hexagonal PbI2(0001) [4H polytype]/grossite CaAl4O7(11-1) heterointerface / r²SCAN+rVV10 with HSE06 band edges / barrier height for holes going from the film to the substrate: 1.04 eV / barrier height for electrons going from the substrate to the film: -2.64 eV
Cs4HCl2F [P2/m, no. 10] / r²SCAN + SOC / VB spin splitting: 0.00 meV / α (VB spin splitting): 0.00 eV Å / spin-splitting energy ΔE (CB): 0.00 meV / spin-splitting strength α in the conduction band: 0.00 eV Å
Zn2SiO4 [R-3, no. 148], valence-band holes / r²SCAN + SOC (remark: The holes are so heavy that they may hop rather than move in bands, which the calculation assumes) / max. power factor/τ (T = 300 K): 5.5 ×10¹⁰ W/(m K² s) / max. power factor/τ (T = 600 K): 8.2 ×10¹⁰ W/(m K² s) / max. power factor/τ (T = 900 K): 8.4 ×10¹⁰ W/(m K² s)
Sr2ZnAl [Amm2, no. 38] / r2SCAN / ρλ along the worst axis: 48.0 ×10⁻¹⁶ Ω m²
CaC2S2O6F6 [R-3, no. 148] / r²SCAN+rVV10 / average on-site harmonic force constant for calcium: 147 N/m / average on-site harmonic force constant for carbon: 772 N/m / average on-site harmonic force constant for sulfur: 1260 N/m / average on-site harmonic force constant for oxygen: 389 N/m / average on-site harmonic force constant for fluorine: 281 N/m
(H3O)ReO4 [P-1, no. 2] / r²SCAN+rVV10 shifted to the HSE06 gap / refractive index at 589 nm for light polarized at 37° to a: 1.87 / principal refractive index at 589 nm (39° from b): 1.91 / refractive index at 589 nm at 22° to the c axis: 1.93
Hf2NiC [Cmcm] / r2SCAN / NN Hf–C separation: 2.24 Å / distance between nearest nickel atoms: 2.39 Å
CuGaGeTe4 [I-4, no. 82] / r²SCAN+rVV10 / C11: 60.9 GPa / C12: 30.0 GPa / C13: 28.6 GPa / C33: 60.3 GPa / C44: 30.6 GPa / C66: 34.9 GPa
Ac2AsH2I [P-3m1, no. 164] / r2SCAN / C11: 110 GPa / C12: 27.6 GPa / C13: 24.7 GPa / C33: 76.9 GPa / C44: 32.8 GPa / C14: -3.8 GPa
Sr2MgH6 [P-3m1] / r2SCAN / electric field gradient V_zz at Sr: -3.63 ×10²¹ V/m² / quadrupole asymmetry parameter for strontium: 0.00 / magnitude of e²qQ/h at the Sr site: 26.8 MHz / highest-frequency Sr NQR line: 4.46 MHz / electric field gradient V_zz at Mg: 0.90 ×10²¹ V/m² / quadrupole asymmetry parameter for magnesium: 0.00
Zn5In [Cmmm] / r2SCAN / distance between nearest zinc atoms: 2.68 Å / NN Zn–In separation: 2.85 Å
CrRhPd2 [P4/mmm, no. 123] / r2SCAN / average QTAIM charge of Cr: 1.03 e / average QTAIM charge of Rh: -0.32 e / average QTAIM charge of Pd: -0.35 e
C20H15N3O [P-1] / r²SCAN+rVV10 / E_above_hull: 212 meV/atom / crystal binding energy relative to isolated atoms: 5.31 eV atom⁻¹ / mass per unit volume: 1.39 g cm⁻³
IrBiS [P213, no. 198], -3.6% strain applied along the [001] axis / AM05 / computed minimum direct energy gap: 1.074 eV
Sc5Mg4 [P63/mcm, no. 193] / r2SCAN / ρλ along the worst axis: 23.1 ×10⁻¹⁶ Ω m²
Si(111) with a Co2Si overlayer, with Ge segregation / r2SCAN / interfacial energy: 0.07 J m-2